Simulation summary

According to r2SCAN, 193Ir Mössbauer spectroscopy of V$_3$Ir$_3$Pt$_2$ (space group Immm) has an average isomer shift relative to Ir metal of 1.00 mm/s.
According to r2SCAN, the 193Ir Mössbauer spectrum of Ir3Ga4 (space group R-3m) has an average isomer shift relative to Ir metal of -0.61 mm/s.